Computed values

Crystal & Symmetry & System & Theory & Remark & Result & measured \\
\hline
TlCaTiBr6 & C2/c & - & r²SCAN+U+rVV10 & - & saturation magnetization 0.039 T & - \\
PtSSi & Pca2$_{1}$ & - & r²SCAN & - & lowest optical-branch frequency at the BZ center (negative for an imaginary mode) 119.2 cm^-1; κ$_{l}$,avg (300 K) 34.16 W/m·K; average lattice thermal conductivity of the isotopically pure crystal at room temperature 35.13 W/m·K & - \\
Ni(001) on top of orthorhombic perovskite-structured CaSnO$_{3}$(001) & - & - & r²SCAN+rVV10 & this method failed a lab check: a work of adhesion's change between two substrates & work of interfacial separation per unit area 2.18 J/m²; min(W$_{sep}$, 2γ_metal) 2.18 J/m²; Young's contact angle 105 degrees & - \\
In4RhCu & I422 & - & HSE06 & - & calculated E$_{g}$ 0.00 eV & - \\
stibnite S$_{3}$Sb$_{2}$ & - & p-type conduction & HSE06 + spin-orbit coupling & - & maximum power factor per unit relaxation time (PF/τ) for Seebeck magnitudes ≥ 100 μV/K at room temperature 8.5 ×10¹⁰ W/(m K² s) & - \\
AuBaNSr & Cmcm & - & r²SCAN+rVV10 & - & magnitude of e²qQ/h at the Sr site 74.2 MHz; maximum strontium nuclear quadrupole resonance (NQR) frequency 12.4 MHz; EFG V$_{zz}$ (N) 0.45 ×10²¹ V/m²; N quadrupolar asymmetry parameter η$_{Q}$ 0.71; magnitude of e²qQ/h at the N site 0.224 MHz; maximum nitrogen nuclear quadrupole resonance (NQR) frequency 0.208 MHz & - \\
La4Ni3O8 & I4/mmm & - & r²SCAN+U & without LO-TO splitting & highest optical phonon frequency at Γ 514 cm^-1 & - \\
LaPd$_{9}$Zn$_{3}$ & C2/m & - & r²SCAN & - & average Bader volume per La atom 19.9 Å³; average Bader volume per Pd atom 17.1 Å³; average Bader volume per Zn atom 11.5 Å³ & - \\
O$_{3}$PdSe & P2$_{1}$/m & $\mathrm{Cl_{O}}$ defect, Wyck. 4f, x/a = 0.3, y/b = 0.54, z/c = 0.29 & r²SCAN+rVV10 with HSE06 band edges & further charges may be stable & emission FWHM at room temperature for electron capture in charge state +1 0.44 eV & - \\
CuPt-ordered InAlP2 & R3m & at 3 GPa & PBEsol+D3(BJ) & - & atomic volume 21.8 A^3/atom & - \\
Tl2V3Br8 & C2/m & - & r²SCAN+U+rVV10 & - & formation energy per atom -1.08 eV atom⁻¹ & - \\
O$_{2}$V & I4/m & - & r²SCAN+U shifted to the HSE06 gap & - & n$_{∞}$ 2.30; high-frequency dielectric constant 5.31; index of refraction at 589 nm 2.46; long-wavelength refractive-index anisotropy 0.023; Δn at 589 nm 0.031; E$_{onset}$ (direct absorption, α = 1/μm) 2.61 eV & O2V (P21/c): refractive index = 2.76 (at 3400 nm), electronic permittivity = 9.7 \\